formula	symmetry	system	experiment	theory	remark	mean electron effective mass [electron masses]
InPuBr$_{4}$	C2/c	-	-	r2SCAN+rVV10	-	21.00
YScNpO6	P-31c	-	-	r²SCAN	-	22.00
Bi$_{2}$GaSbTe$_{6}$	Cm	-	-	r2SCAN+rVV10	-	0.23
Co$_{5}$O$_{8}$	C2	-	-	r2SCAN+U	-	3.70
CsHgInF6	P312	-	-	MS-B86bl	-	0.88
chalcopyrite CuAlS$_{2}$	-	biaxially strained by +0.5% in the (001) plane	unstrained CuAlS2 (I-42d): electron mass 0.12 m_e (single crystal, exciton reflectivity analysis)	HSE	-	0.30
CsYMnCl6	P-31c	-	-	r²SCAN	doubtful	4.34
delafossite AgAlO$_{2}$	R-3m	-	-	mBJ	-	0.56
Na3Ag3W2O6F6	R-3	-	-	r²SCAN	-	2.40
RbInThCl$_{6}$	P-31c	-	-	r2SCAN+rVV10	-	1.60
CaHPO$_{4}$	P1	-	-	r²SCAN	-	0.54
Tl2MgCdBr6	R-3	-	-	r2SCAN+rVV10	-	0.51
AsSeBr	P21/m	-	-	r2SCAN+rVV10	-	0.43
Nb$_{3}$TeI$_{7}$	P3m1	-1.6% axial strain in the [11-20] direction	-	r2SCAN+D3(BJ)	-	0.88
CsPb2CeCl8	P2/m	-	-	r2SCAN+U	-	18.00
Li$_{5}$Ni$_{4}$MnO$_{10}$	P-1	-	-	r2SCAN+U	-	2.40
C$_{5}$H$_{4}$MnN$_{2}$O$_{5}$	P2$_{1}$	-	-	r2SCAN+rVV10	-	7.30
CrVO$_{3}$	P1	-	-	r2SCAN+U	-	11.00
NaPuF$_{4}$	P4/mmm	-	-	r²SCAN	-	15.00
H$_{3}$GaNF$_{3}$	Aem2	biaxially strained by +2.25% in the (010) plane, cell otherwise fixed	-	r²SCAN	-	0.54
LaTi(PO$_{4}$)$_{2}$	C2	-	-	r2SCAN+U	-	23.00
ScIn$_{3}$C$_{3}$	P6$_{3}$/mmc	at the lattice parameters of ScGa$_{3}$C$_{3}$	-	HSE	-	0.63
CdVO$_{3}$Cl	Pnma	-	-	r2SCAN+rVV10, without spin-orbit coupling, over all directions	-	7.94
MgHgCdS3	P3m1	-	-	GLLB-SC	-	0.17
In$_{3}$TaS$_{4}$	I-43m	-	-	r²SCAN	doubtful	0.88
LaLuO$_{3}$	P-6m2	-	-	LDA	-	0.50
Mg$_{5}$CoO$_{6}$	C2/m	-	-	r2SCAN+U	-	24.00
CsRbSb2O5	P1	-	-	r²SCAN	doubtful	1.86
NaInBr4	I-4	-	-	r2SCAN+rVV10	-	0.61
Cs$_{2}$NaAmBr$_{6}$	Fm-3m	-	-	r2SCAN+rVV10	-	4.50
Sb$_{2}$Se$_{2}$S	R3m	-	-	r2SCAN+rVV10	-	0.26
irarsite (IrAsS)	P213	-	-	r²SCAN	-	0.72